DFT results

Formula & Symmetry & Method & Absorption of a small sphere in water (400 to 700 nm) [μm²/μm³] & Absorption of a small sphere in water (700 to 1350 nm) [μm²/μm³] \\
\hline
magnesium tantalum nitride (MgTa$_2$N$_3$) & #193 & r2SCAN & 11 & 1.8 \\
Mg3Sn4 & R-3m & r2SCAN & 20 & 0.64 \\
intermetallic CaZnGa & #62 & r2SCAN & 16 & 5.6 \\
intermetallic Li$_7$Pb$_2$ & #164 & r2SCAN & 18 & 7.0 \\
intermetallic Ba$_3$Pd$_4$In$_4$ & #217 & r2SCAN & 27 & 7.3 \\
eta2-CuAl & - & r2SCAN & 11 & 6.3 \\
intermetallic Pt$_2$CuAu$_6$ & #12 & r2SCAN & 20 & 4.7 \\
La4SbSe2S & Imma & r²SCAN+rVV10 & 15 & 24 \\
intermetallic Rh$_2$IrZn & #8 & r2SCAN & 10 & 2.3 \\
Ti4C2As & Cmcm & r2SCAN & 13 & 5.9 \\
Mg2AuGa2 & C2/m & r2SCAN & 10 & 3.8 \\
intermetallic Ni$_3$Cu$_2$Zn$_4$ & #12 & r2SCAN & 22 & 4.4 \\
RhIrSi & F-43m & r2SCAN & 25 & 2.5 \\
rhodium platinum indium boride (Rh$_2$PtInB) & #123 & r2SCAN & 17 & 3.1 \\
Sc4Ni2Zn5 & P2/m & r2SCAN & 21 & 4.9 \\
intermetallic MgNiIn & #70 & r2SCAN & 14 & 5.3 \\
intermetallic Ag$_5$Zn$_2$ & #15 & r2SCAN & 20 & 1.2 \\
intermetallic Ti$_3$Ni$_4$Al$_2$ & #164 & r2SCAN & 11 & 5.4 \\
Cu$_3$GeS$_4$ & #121 & r2SCAN & 7.1 & 16 \\
intermetallic LaPd$_9$Sn$_2$ & #123 & r2SCAN & 15 & 3.6 \\
intermetallic Co$_5$PdPt$_2$ & #139 & r2SCAN & 12 & 3.9 \\
intermetallic YHf$_5$ & #189 & r2SCAN & 12 & 4.8 \\
copper hafnium tin sulfide (CuHfSnS$_3$) & #51 & r²SCAN+rVV10 & 11 & 8.5 \\
La4Pd12Au & Im-3m & r2SCAN & 9.8 & 5.3 \\
YMnCuGe2 & I-4m2 & r2SCAN & 15 & 5.8 \\
intermetallic ScMgSn$_2$ & #139 & r2SCAN & 9.8 & 4.7 \\
Sc2Zn4Al3 & Cmce & r2SCAN & 14 & 4.7 \\
Mg2Ni3P & P63/mmc & r2SCAN & 16 & 6.0 \\
calcium palladium arsenide (Ca$_2$PdAs) & #11 & r2SCAN & 17 & 4.5 \\
ZnSn2 & Fm-3m & r2SCAN & 16 & 0.96 \\
intermetallic Ba$_2$Pd & #62 & r2SCAN & 23 & 10 \\
Sc2Pd3Cu2 & C2/m & r2SCAN & 15 & 6.4 \\